Computed values

LuIn (space group P4/mmm) was studied in r2SCAN, where its net moment equals 0.00 μB/formula unit.
Within r2SCAN, CoFeSc (space group Imma, #74) is found to have a magnetic moment of 3.08 μB/formula unit.
Co₃Mn₈Nb (space group P3m1, #156) was studied in PBEsol (remark: another spin order may be lower), where its net magnetic moment equals 3.67 μB per formula unit.
Within PBEsol, PdCo (space group P4/mmm, #123) is found to have a total spin moment of 2.25 μB/formula unit.
Ni₄ScSi₃ (space group P4/mmm, #123) was studied in r2SCAN, where its magnetic moment equals 0.00 μB per formula unit.
Sr₃BaH₄I₄ (space group P4mm, #99) was studied in r²SCAN+rVV10, where its net moment equals 0.00 μB/formula unit.
Within WC, Ba2FeTaO6 (space group P4/mmm) (remark: not the ground state) is found to have a total spin moment of 4.26 μB/formula unit.
V₂ZnNiO₇ (space group C2, #5) was studied in PBE+U (remark: another spin order may be lower), where its total magnetic moment per formula unit equals 2.00 μB.
Within r2SCAN, BeNi₃Mg₂ (space group R-3m, #166) is found to have a total spin moment of 0.00 μB per formula unit.
MoRu2Co (space group P-6m2) was studied in LAK (remark: another spin order may be lower), where its magnetic moment equals 2.35 μB/formula unit.
Ta₅Si₃F (space group P6₃/mcm, #193) was studied in r2SCAN, where its total magnetic moment per formula unit equals 0.00 μB.
Within r²SCAN+rVV10, BiSb₂ (space group P-3m1, #164) is found to have a total spin moment of 0.00 μB/formula unit.
AgCaP₃O₉ (space group P-1, #2) was studied in r2SCAN, where its total magnetic moment per formula unit equals 0.00 μB.
Ba₂O₁₀ (space group C2/m, #12) was studied in r²SCAN+rVV10 (remark: the magnetic order is undecided), where its magnetic moment per formula unit equals 3.0 μB.
ZnAuNb₃ (space group P2₁3, #198) was studied in r2SCAN, where its total magnetic moment per formula unit equals 0.00 μB.
VNbO4 (space group Cmmm) was studied in LDA (remark: other calculations of this phase find no net moment), where its net magnetic moment equals 1.80 μB/formula unit.
NiPt₃Fe₂ (space group C2/m, #12) was studied in N12 (remark: another spin order may be lower), where its total spin moment equals 7.39 μB per formula unit.
CuPt₅Pd₄ (space group P4/mmm, #123) was studied in r2SCAN, where its total magnetic moment per formula unit equals 2.31 μB.
OsLaRa₂O₆ (space group Fm-3m, #225) was studied in PBE0, where its total magnetic moment equals 0.00 μB per formula unit.
YTe₂ (space group P4/nmm, #129) was studied in r2SCAN, where its net moment equals 0.00 μB/formula unit.
BaCrAs2 (space group Imm2) was studied in PBE, where its total magnetic moment equals 0.00 μB/formula unit.
Within r²SCAN+rVV10, spinel Al₂MgSe₄ is found to have a total spin moment of 0.00 μB per formula unit.
Within r2SCAN, ilmenite TiNiO₃ is found to have a net magnetic moment of 0.00 μB/formula unit.
Ti3SnO8 (space group P2) was studied in r2SCAN, where its net moment equals 0.00 μB/formula unit.